DFT results

[r2SCAN+U+rVV10] Cs2MnCl4F2 [I4/mmm]: total magnetic moment per atom = 0.0 μB/atom
[r2SCAN+rVV10 and r2SCAN] S [P3221]: position of the strongest Raman peak = 482 cm⁻¹, area % of the strongest Raman peak = 30, scattering efficiency of the strongest Raman line = 1100 ×10⁻⁹ per cm per sr, differential Raman cross section per unit volume summed over all lines = 3600 ×10⁻⁹ per cm per sr, Tr(ε∞)/3 = 5.49
[DFT-r2SCAN] LiCe2O2S2 [C2/m]: formation energy = -2.8 eV per atom
[DFT-r2SCAN] UCr2Si2 [I4/mmm]: interband ε2 at 3 eV = 15, interband ε2 at 5 eV = 8.7
[r2SCAN+rVV10] C5H4BrCl2CuN [C2/c]: formation energy = -0.2 eV per atom
[r2SCAN+rVV10 with HSE06 band edges] alpha-V2O5 [Pmmn], point defect Nb(V) (remark: further charges may be stable): zero-phonon line for electron capture in charge state +3 = 2.41 eV
[DFT (LDA)] BaGd2ZnO5 [Pnma]: ε∞ = 4.95
[DFT-r2SCAN] MgCu6Zn6 [Immm]: ħω_p (intraband, unscreened) = 6.84 eV, smallest principal value of unscreened ħω_p = 6.56 eV, lowest plasmon energy = 12.11 eV, −ε′/ε″ (633 nm) = 0.98, percentage of solar radiation absorbed by an opaque slab = 22 %, light transmittance τv of a 10 nm layer = 19 %
[MACE-MPA-0 (machine-learned potential)] TaNb3W2Mo2 [I4mm]: formation energy = -0.1 eV per atom
[r2SCAN+rVV10] Na2MgSn2Se6 [C2/m]: effective hole mass parallel to a = 0.37 m_0, effective hole mass parallel to b = 0.51 m_0, hole effective mass perpendicular to the ab plane = 6.4 m_0
[r2SCAN+rVV10 shifted to the HSE06 gap] NaInTe [Cmcm]: calculated absorption threshold measured from the band-gap energy = 0.10 eV, limiting efficiency of a 0.5-micrometre-thick solar cell based on the direct absorption spectrum = 7.7 %
[DFT-r2SCAN] LiBa2B5O10 [P21/m], T = 600 K: cubic anharmonic force as a percentage of the harmonic force at classical thermal displacements = 18, Γ_4ph as a percentage of Γ_total for heat-carrying phonons = 21, Wigner coherence term as a percentage of total κL = 37
[DFT-r2SCAN] Ta54N [P-4m2], no spin: D_calc = 16.52 g/cm³, cohesion energy = 7.92 eV per atom, N(EF) = 1.128 per eV per atom
[DFT-r2SCAN] IrPdSi2 [Pmc21]: Vzz(Pd) = 5.60 ×10²¹ V/m², EFG asymmetry (Pd) = 0.30, Pd quadrupolar coupling constant CQ (absolute value) = 89.3 MHz, highest nuclear quadrupole resonance frequency of palladium = 26.3 MHz
[DFT-r2SCAN] YSc2Ru [P4/mmm]: absorption cross section per unit volume of a small sphere in water from 400 to 700 nm = 19 μm²/μm³, absorption cross section per unit volume of a small sphere in water from 700 to 1350 nm = 5.8 μm²/μm³
[r2SCAN with HSE06 band edges] tetragonal YOF [P4/nmm], point defect V(O) (remark: further charges may be stable): emission FWHM at 300 K for hole capture in charge state +1 = 0.78 eV
[DFT-r2SCAN] (10-11) Fe3GaGe2 surface [P6/mmm], 2 Fe termination above Ge: WF = 3.9 eV
[DFT-r2SCAN] Y2MgRuC [P4/mmm]: interband ε2 at 0.5 eV = 18, interband ε2 at 0.75 eV = 27, interband ε2 at 1 eV = 24, interband ε2 at 1.25 eV = 19, interband ε2 at 1.5 eV = 22, interband ε2 at 2 eV = 20
[DFT-HSE06] β-YF3-type SmF3, electron carriers: Seebeck coefficient at 900 K and a carrier concentration of 1e+18 cm⁻³ = -801 μV/K, Seebeck coefficient at 900 K and a carrier concentration of 1e+19 cm⁻³ = -603 μV/K, Seebeck coefficient at 900 K and a carrier concentration of 1e+20 cm⁻³ = -405 μV/K, Seebeck coefficient at 900 K and a carrier concentration of 1e+21 cm⁻³ = -211 μV/K
[r2SCAN + SOC] KHgScCl6 [P-31c]: energy separation of the spin-split valence bands = 0.00 meV, valence-band spin-splitting constant = 0.00 eV Å, spin-splitting energy ΔE (CB) = 0.00 meV, conduction-band spin-splitting constant α = 0.00 eV Å
[r2SCAN with the RPA's correction] CoNiAl2 [Fm-3m]: average E_f of a set of vacancies after RPA correction = 1.22 eV
[DFT-r2SCAN] Cu2HgIn2S5 [Cm]: density of states at the Fermi level = 0.005 per eV per atom
[r2SCAN with HSE06 band edges] Ca4P6O19 [P-1], point defect V(O), 2i site at (0.18, 0.97, 0.44) (remark: further charges may be stable): unpaired-electron count n_unp at a net charge of +2 = 0.00, unpaired-electron count n_unp at a net charge of +1 = 1, unpaired-electron count n_unp at a net charge of 0 = 0.00
[DFT-HSE06] Gd2MgIrO6 [P21/c]: ε∞ = 4.82, refractive index n = 2.20, double refraction = 0.072, below-bandgap Fresnel reflectance = 0.140, electronic polarizability αe = 15.6 Å³ per formula unit